{"formula": "LiTeO2Cl", "sg": "P21/m", "xc": "hybrid DFT (HSE06)", "theoretical least direct gap [eV]": 4.21, "theoretical band gap with spin-orbit coupling [eV]": 3.81, "theoretical least direct gap with spin-orbit coupling [eV]": 4.16}
{"formula": "Sc3TiGa4", "sg": "Pmma", "xc": "DFT (r2SCAN)", "electrons per atom (filled shells, Sc 3d)": 1.9, "band centre from the Fermi level (filled shells, Sc 3d) [eV]": -1.99, "electrons per atom (filled shells, Ti 3d)": 2.9, "band centre from the Fermi level (filled shells, Ti 3d) [eV]": -1.52, "electrons per atom (filled shells, Ga 4s)": 1.2, "band centre from the Fermi level (filled shells, Ga 4s) [eV]": -6.79}
{"formula": "BaCu2SiS4", "sg": "I222", "xc": "r2SCAN + SOC", "undoped Seebeck coefficient with scattering by density of states (900 K) [μV/K]": -358}
{"formula": "Mg2In2Se5", "sg": "P-3m1", "xc": "r2SCAN+rVV10 shifted to the HSE06 gap", "theoretical onset above band gap [eV]": 0.39, "onset of direct absorption at 10 per μm [eV]": 3.00, "direct absorption at 589 nm [per μm]": 2.2, "efficiency of an ideal solar cell 0.5 μm thick by direct absorption [%]": 23.5}
{"formula": "rutile SnO2", "sg": "P42/mnm", "case": "N on O's site next to Ta on Sn's site", "xc": "hybrid DFT (HSE06)", "remark": "N_O–Ta_Sn(+6) may not be converged; the host may rearrange around N_O–Ta_Sn(+6)", "net spin moment (charge +6) [μB]": 0}
{"formula": "Mo5S7SeTe2", "case": "I substituting for Te (site 2 of 2) in a sheet, 25% I", "xc": "r2SCAN+rVV10", "net spin moment of the cell [μB]": 1, "largest spin moment on one atom [μB]": 0.578}
{"formula": "La6SnP2Se3", "sg": "C2/m", "xc": "r2SCAN+rVV10", "band centre from the Fermi level (filled shells, Sn 5p) [eV]": -1.22, "electrons per atom (filled shells, P 3p)": 3.8, "band centre from the Fermi level (filled shells, P 3p) [eV]": -2.56, "electrons per atom (filled shells, Se 4p)": 4.5, "band centre from the Fermi level (filled shells, Se 4p) [eV]": -4.05}
{"formula": "C6H18Cl2N6Pt", "sg": "P21/c", "xc": "r2SCAN+rVV10", "electrons per atom (filled shells, Pt 5d)": 8.5, "band centre from the valence band top (filled shells, Pt 5d) [eV]": -1.93, "electrons per atom (filled shells, C 2p)": 2.7, "band centre from the valence band top (filled shells, C 2p) [eV]": -6.20, "electrons per atom (filled shells, N 2p)": 3.7, "band centre from the valence band top (filled shells, N 2p) [eV]": -5.43}
{"formula": "CaPb2O2Br2", "sg": "C2/m", "xc": "r2SCAN + SOC", "r2SCAN gap with the coupling [eV]": 2.69}
{"formula": "MgIn4", "sg": "I4/m", "xc": "DFT (r2SCAN)", "elastic constant (C11) [GPa]": 50.8, "elastic constant (C12) [GPa]": 41.4, "elastic constant (C13) [GPa]": 41.7, "elastic constant (C33) [GPa]": 46.5, "elastic constant (C44) [GPa]": 9.1, "elastic constant (C66) [GPa]": 5.2}
{"formula": "Zr5Si3N", "sg": "P63/mcm", "xc": "DFT (r2SCAN)", "unscreened plasma energy of free electrons [eV]": 2.67, "least unscreened plasma energy over polarisations [eV]": 2.21, "lowest plasmon [eV]": 17.39, "sunlight absorbed by an opaque piece [%]": 50, "daylight through a 10 nm film [%]": 24, "width of hyperbolic range [eV]": 0.00}
{"formula": "a-Y0.8Al0.2O1.5 in contact with Si3Ge", "xc": "r2SCAN with hybrid band edges", "remark": "a learned potential made the glass; this method failed its lab check", "electron barrier [eV]": 2.164, "hole barrier [eV]": 3.016}
{"formula": "Sr2IrGa3", "sg": "P63/mmc", "xc": "DFT (r2SCAN)", "reflectance (450 nm) [%]": 46, "reflectance (550 nm) [%]": 49, "reflectance (633 nm) [%]": 49, "reflectance (650 nm) [%]": 49}
{"formula": "two-layer VI2 slab", "xc": "r2SCAN+rVV10", "work of separation [J/m²]": 0.208, "shear stiffness [GPa/nm]": 10.0, "gap between the layers' outermost nuclei [Å]": 3.53}
{"formula": "KTl2MoF6", "sg": "Fm-3m", "xc": "r2SCAN+U", "theoretical least direct gap [eV]": 2.39}
{"formula": "Na2Ba5Br12", "sg": "C2/m", "xc": "r2SCAN+rVV10", "mean Bader charge (Na) [e]": 0.87, "mean Bader charge (Ba) [e]": 1.58, "mean Bader charge (Br) [e]": -0.80}
{"formula": "Sr2VN3", "sg": "C2/c", "case": "vanadium monovacancy (v_V)", "xc": "hybrid DFT (HSE06)", "transition level above valence band (+3/+1) [eV]": 0.87, "transition level below conduction band (+3/+1) [eV]": 1.66, "transition level above valence band (+1/0) [eV]": 1.79, "transition level below conduction band (+1/0) [eV]": 0.75}
{"formula": "NiPd2Pt", "sg": "C2/m", "xc": "DFT (r2SCAN)", "permittivity at 633 nm (ε1)": -16, "permittivity at 633 nm (ε2)": 23}
{"formula": "ZrGeTe4", "sg": "Cmc21", "case": "F atom occupying a Te lattice site (F_Te), Wyckoff site 4a, (x, y, z) = (0, 0.22, 0.42), atomic chemical potentials minimizing the defect formation energy", "xc": "r2SCAN+rVV10 with HSE06 band edges", "remark": "further charges may be stable", "formation energy with Fermi level in mid gap [eV]": 1.41}
{"formula": "CsRb2Pa3S8", "sg": "Cm", "xc": "r2SCAN+rVV10", "magnetisation [T]": 0.006, "spin polarisation at Fermi level [%]": -28}
{"formula": "La2ZnMnO6", "sg": "P21/c", "xc": "r2SCAN+U", "distance to the next valence band of its spin [eV]": 0.00}
{"formula": "YFe2Si2B", "sg": "P4/mmm", "xc": "DFT (r2SCAN)", "nearest neighbours (Fe–B) [Å]": 1.98, "nearest neighbours (Si–Si) [Å]": 2.40, "nearest neighbours (Y–B) [Å]": 2.58}
{"formula": "AgAlS2", "sg": "R-3m", "xc": "RPA@r2SCAN", "formation energy [eV per atom]": -1.0}
{"formula": "BiGeSbO6", "sg": "P-31c", "xc": "DFT (r2SCAN)", "field gradient Vzz (O) [×10²¹ V/m²]": -9.57, "field gradient's asymmetry (O)": 0.35, "quadrupole coupling size (O) [MHz]": 5.92, "highest NQR line (O) [MHz]": 1.74}